Simulation summary

GdAg24InAl6F48 (P-1) by r²SCANh → unit cell volume (80 atoms) 1082 Å³
Cu2Ga2Te3S (C2) by GGA-PBEsol → cell volume V 390.8 Å³, number of formula units Z 2